{"formula": "Ca2Ni3GaSi4", "sg": "P-4m2", "xc": "r²SCAN", "main component Vzz of the EFG tensor at Ca [×10²¹ V/m²]": 1.66, "ηQ(Ca)": 0.43, "Ca quadrupolar coupling constant CQ (absolute value) [MHz]": 1.64, "max. NQR freq. (Ca) [MHz]": 0.344, "main component Vzz of the EFG tensor at Ga [×10²¹ V/m²]": -3.08, "ηQ(Ga)": 0.00}
{"formula": "C28H18N6O10Zn2", "sg": "P-1", "xc": "r²SCAN+rVV10", "main component Vzz of the EFG tensor at Zn [×10²¹ V/m²]": -5.80, "ηQ(Zn)": 0.36, "Zn quadrupolar coupling constant CQ (absolute value) [MHz]": 17.1, "max. NQR freq. (Zn) [MHz]": 5.01}
{"formula": "Pd8SnP2", "sg": "C2/m", "xc": "r²SCAN", "main component Vzz of the EFG tensor at Sn [×10²¹ V/m²]": 7.36, "ηQ(Sn)": 0.23, "main component Vzz of the EFG tensor at P [×10²¹ V/m²]": -1.63, "ηQ(P)": 0.19}
{"formula": "GaSiAsS", "sg": "P3m1", "xc": "r²SCAN+rVV10", "main component Vzz of the EFG tensor at As [×10²¹ V/m²]": -9.20, "ηQ(As)": 0.00, "As quadrupolar coupling constant CQ (absolute value) [MHz]": 69.2, "max. NQR freq. (As) [MHz]": 34.6, "main component Vzz of the EFG tensor at S [×10²¹ V/m²]": -7.27, "ηQ(S)": 0.00}
{"formula": "Tl2GeCl2F4", "sg": "C2/m", "xc": "r²SCAN+rVV10", "main component Vzz of the EFG tensor at Tl [×10²¹ V/m²]": 7.03, "ηQ(Tl)": 0.62, "main component Vzz of the EFG tensor at Ge [×10²¹ V/m²]": 7.12, "ηQ(Ge)": 0.11, "Ge quadrupolar coupling constant CQ (absolute value) [MHz]": 33.8, "max. NQR freq. (Ge) [MHz]": 5.62}
{"formula": "BaSc2P2", "sg": "I4/mmm", "xc": "r²SCAN+rVV10", "main component Vzz of the EFG tensor at Ba [×10²¹ V/m²]": -4.71, "ηQ(Ba)": 0.00, "Ba quadrupolar coupling constant CQ (absolute value) [MHz]": 26.9, "max. NQR freq. (Ba) [MHz]": 13.4, "main component Vzz of the EFG tensor at Sc [×10²¹ V/m²]": 1.86, "ηQ(Sc)": 0.00}
{"formula": "FrRb3At4", "sg": "Cmmm", "xc": "r²SCAN+rVV10", "main component Vzz of the EFG tensor at Fr [×10²¹ V/m²]": 2.54, "ηQ(Fr)": 0.83}
{"formula": "Co2GeSi", "sg": "P21", "xc": "r²SCAN", "main component Vzz of the EFG tensor at Ge [×10²¹ V/m²]": -6.56, "ηQ(Ge)": 0.23, "Ge quadrupolar coupling constant CQ (absolute value) [MHz]": 31.1, "max. NQR freq. (Ge) [MHz]": 5.16, "main component Vzz of the EFG tensor at Si [×10²¹ V/m²]": -2.96, "ηQ(Si)": 0.26}